DFT results

Compound & Symmetry & Functional & Remark & Result \\
\hline
intermetallic ZrCo2Al & Pm-3m, No. 221 & MACE-MPA-0 (machine-learned potential) & - & volume of the conventional unit cell (16 atoms) 223.2 Å³ \\
LiNbO3-type magnesium metatitanate & - & N12 & - & volume of the conventional unit cell (hexagonal axes) 299.4 Å³; number of formula units Z 6; volume per atom 9.981 Å³ \\
Cr2GaC (chromium gallium carbide) & P63/mmc, No. 194 & r2SCAN+rVV10 & - & volume of the conventional unit cell 93.92 Å³; number of atoms in the cell 8 \\
PbTeO3 (lead tellurite) & P21/c, No. 14 & r²SCAN & - & volume of the conventional unit cell (Z = 8) 740.4 Å³ \\
Ag2V3S6Te & P-62m, No. 189 & PET-OMat-S (machine-learned potential) & - & volume of the conventional unit cell 215.6 Å³; number of formula units Z 1 \\
CoPdNi2N (cobalt palladium nickel nitride) & P4/mmm, No. 123 & HSE12s & - & volume of the conventional unit cell (Z = 1) 58.11 Å³ \\
Gd3NbO7 (gadolinium niobium oxide) & Ama2, No. 40 & r²SCAN & - & volume of the conventional unit cell (Z = 4) 603.7 Å³; volume per atom 13.72 Å³ \\
Al3P2As & P3m1, No. 156 & PET-OMat-S (machine-learned potential) & - & volume of the conventional unit cell 130.4 Å³; number of formula units Z 1 \\
AgIn17Sb6S36 & Pm, No. 6 & HSEsol & - & volume of the conventional unit cell (60 atoms) 1376 Å³ \\
MgB12C2 & Pm, No. 6 & r²SCAN & - & volume of the conventional unit cell 119.1 Å³; number of formula units Z 1 \\
intermetallic BaCaPdCd & R3m, No. 160 & MACE-MPA-0 (machine-learned potential) & - & volume of the conventional unit cell (hexagonal axes) 392.0 Å³; number of atoms in the cell 12 \\
Ga2Al3Sb2P3 & Cm, No. 8 & N12 & - & volume of the conventional unit cell 456.7 Å³; number of formula units Z 2; volume per atom 22.83 Å³ \\
Te2Se & P63mc & MACE-MPA-0+D3(BJ) (machine-learned potential) & doubtful: it relaxed to a cell whose proportions differ from the given one's by over 8% & volume of the conventional unit cell (Z = 2) 171.7 Å³ \\
zinc-blende AlAs & F-43m & HSE06+D3 & - & volume of the conventional unit cell 177.1 Å³; number of atoms in the cell 8 \\
BaMgSi (barium magnesium silicide) & Pnma, No. 62 & r2SCAN+rVV10 & - & volume of the conventional unit cell 328.7 Å³; number of atoms in the cell 12 \\
intermetallic Ta10Nb2Ru3 & Cm, No. 8 & GGA-PBEsol & - & volume of the conventional unit cell (30 atoms) 498.4 Å³ \\
Ca5Cr3O12 (calcium chromium oxide) & Pnma, No. 62 & r2SCAN+U & - & volume of the conventional unit cell 1105 Å³; number of atoms in the cell 80 \\
NiSi2 (nickel disilicide) & Pnnm, No. 58 & GGA-PBEsol & - & volume of the conventional unit cell 79.73 Å³; number of formula units Z 2 \\
Cd2SiGeP3Sb & P1, No. 1 & GGA-PBEsol & - & volume of the conventional unit cell (8 atoms) 187.5 Å³; volume per atom 23.44 Å³ \\
RbNa2TeF & P4/mmm, No. 123 & HSE & - & volume of the conventional unit cell (5 atoms) 131.0 Å³; volume per atom 26.21 Å³ \\
Al2GeTe & I-42d, No. 122 & r²SCAN & - & volume of the conventional unit cell (Z = 4) 427.8 Å³; volume per atom 26.74 Å³ \\
intermetallic CoRuAl & F-43m, No. 216 & GGA-PBEsol & - & volume of the conventional unit cell 180.6 Å³; number of atoms in the cell 12; volume per atom 15.05 Å³ \\
FePtSe4 (iron platinum selenide) & P21/c, No. 14 & GGA-PBEsol & doubtful & volume of the conventional unit cell (12 atoms) 206.6 Å³; volume per atom 17.22 Å³ \\
intermetallic Ni2HgSn & P-6m2, No. 187 & GGA-PBE & - & volume of the conventional unit cell (Z = 3) 216.7 Å³ \\
Mg2CdZn2Te5 (magnesium cadmium zinc telluride) & I-4m2, No. 119 & GGA-PBEsol & - & volume of the conventional unit cell 625.3 Å³; number of atoms in the cell 20 \\
Ti3Sn8 & Pmmm & r²SCAN & - & volume of the conventional unit cell (11 atoms) 259.3 Å³ \\
AgAu4I4Cl & I212121, No. 24 & HSEsol & - & volume of the conventional unit cell (Z = 4) 1477 Å³ \\
intermetallic TiNbMo4 & P2/m, No. 10 & GGA-PBE & - & volume of the conventional unit cell 96.80 Å³; number of formula units Z 1 \\
SrCu3Rh4O12 (strontium copper rhodium oxide) & Im-3, No. 204 & r²SCAN & - & volume of the conventional unit cell (40 atoms) 408.0 Å³ \\
intermetallic TiZr3Pd2 & P4mm, No. 99 & PET-OMAD-S (machine-learned potential) & - & volume of the conventional unit cell (6 atoms) 110.8 Å³ \\
K2BaO2 (potassium barium oxide) & P-3m1, No. 164 & r2SCAN+rVV10 & - & volume of the conventional unit cell (5 atoms) 103.8 Å³ \\
Rb2SnO2 & P212121 & HSE06+D3 & - & volume of the conventional unit cell (20 atoms) 456.6 Å³ \\